Calculations on triclinic C7H5BrN2S (P-1) with r2SCAN+rVV10 yield an electron DOS effective mass of 7.2 m_0, an electron effective density of states (Nc) at 300 K of 4.8e+20 cm⁻³, an energy distance from the lowest conduction band to the next of 0.25 eV, a hole effective mass of 6.7 m_0, a m*_DOS,h of 8.4 m_0 and a VB effective density of states at 300 K of 6.1e+20 cm⁻³.
With r2SCAN meta-GGA, we obtain for sodalite-type Sr4Al6O12Se an electron DOS effective mass of 0.42 m_0, an electron effective density of states (Nc) at 300 K of 6.7e+18 cm⁻³, an energy distance from the lowest conduction band to the next of 1.79 eV, a hole effective mass of 30 m_0, a m*_DOS,h of 32 m_0 and a VB effective density of states at 300 K of 4.6e+21 cm⁻³.
Calculations on triclinic RbAg2TeBr8 (P-1) with r2SCAN+rVV10 yield an electron DOS effective mass of 4.1 m_0, an electron effective density of states (Nc) at 300 K of 2.1e+20 cm⁻³, an energy of the next same-spin conduction band above the lowest conduction band of 1.85 eV, a hole effective mass of 3.8 m_0, a m*_DOS,h of 4.9 m_0 and a VB effective density of states at 300 K of 2.8e+20 cm⁻³.
Calculations on triclinic C9H10ClCuNO3P (P-1) with r2SCAN+rVV10 yield an electron DOS effective mass of 4.5 m_0, an electron effective density of states (Nc) at 300 K of 2.4e+20 cm⁻³, an energy distance from the lowest conduction band to the next of 0.10 eV, a hole effective mass of 16 m_0, a m*_DOS,h of 9.4 m_0 and a VB effective density of states at 300 K of 7.3e+20 cm⁻³.
Calculations on rhombohedral Tl3CeBi3S8 (thallium cerium bismuth sulfide) (R-3m) with r2SCAN+rVV10 yield an electron DOS effective mass of 4.9 m_0, an electron effective density of states (Nc) at 300 K of 2.7e+20 cm⁻³, an energy distance from the lowest conduction band to the next of 0.14 eV, a hole effective mass of 0.42 m_0, a m*_DOS,h of 0.39 m_0 and a VB effective density of states at 300 K of 6e+18 cm⁻³.
Calculations on HgBeS2 (Pmn21) with r2SCAN meta-GGA yield an electron DOS effective mass of 0.26 m_0, an electron effective density of states (Nc) at 300 K of 3.3e+18 cm⁻³, an energy distance from the lowest conduction band to the next of 0.54 eV, a hole effective mass of 0.92 m_0, a m*_DOS,h of 1.7 m_0 and a VB effective density of states at 300 K of 5.4e+19 cm⁻³.
Calculations on Cs2Zr(BO3)2 (R-3m) with r2SCAN+rVV10 yield an electron DOS effective mass of 1.1 m_0, an electron effective density of states (Nc) at 300 K of 2.9e+19 cm⁻³, an energy distance from the lowest conduction band to the next of 0.86 eV, a hole effective mass of 1.9 m_0, a m*_DOS,h of 3.6 m_0 and a VB effective density of states at 300 K of 1.7e+20 cm⁻³.
Calculations on monoclinic C12H8N6 (P2_1/c) with r2SCAN+rVV10 yield an electron DOS effective mass of 4.9 m_0, an electron effective density of states (Nc) at 300 K of 2.7e+20 cm⁻³, an energy distance from the lowest conduction band to the next of 0.00 eV, a hole effective mass of 6.3 m_0, a m*_DOS,h of 6.8 m_0 and a VB effective density of states at 300 K of 4.5e+20 cm⁻³.
Calculations on monoclinic KBiMgS3 (potassium bismuth magnesium sulfide) (P2_1/m) with r2SCAN+rVV10 yield an electron DOS effective mass of 1.5 m_0, an electron effective density of states (Nc) at 300 K of 4.7e+19 cm⁻³, an energy distance from the lowest conduction band to the next of 0.55 eV, a hole effective mass of 1.9 m_0, a m*_DOS,h of 6.5 m_0 and a VB effective density of states at 300 K of 4.1e+20 cm⁻³.
With r2SCAN+rVV10, we obtain for monoclinic Tl3La2PmS6 (thallium lanthanum promethium sulfide) (C2/m) an electron DOS effective mass of 4.2 m_0, an electron effective density of states (Nc) at 300 K of 2.2e+20 cm⁻³, an energy distance from the lowest conduction band to the next of 0.08 eV, a hole effective mass of 0.42 m_0, a m*_DOS,h of 0.43 m_0 and a VB effective density of states at 300 K of 7.1e+18 cm⁻³.
With r2SCAN+U, we obtain for triclinic Ca2Cr3O8 (calcium chromium oxide) (P-1) an electron DOS effective mass of 2.4 m_0, an electron effective density of states (Nc) at 300 K of 9.1e+19 cm⁻³, an energy of the next same-spin conduction band above the lowest conduction band of 0.35 eV, an energy distance to the bottom of the conduction band of opposite spin of 1.82 eV, a hole effective mass of 3.6 m_0 and a m*_DOS,h of 4.8 m_0.
With r2SCAN+U, we obtain for trigonal Ba3Fe2RhO9 (barium iron rhodium oxide) (P-3m1) an electron DOS effective mass of 4.6 m_0, an electron effective density of states (Nc) at 300 K of 2.4e+20 cm⁻³, an energy of the next same-spin conduction band above the lowest conduction band of 0.29 eV, a hole effective mass of 4.1 m_0, a m*_DOS,h of 6.9 m_0 and a VB effective density of states at 300 K of 4.6e+20 cm⁻³.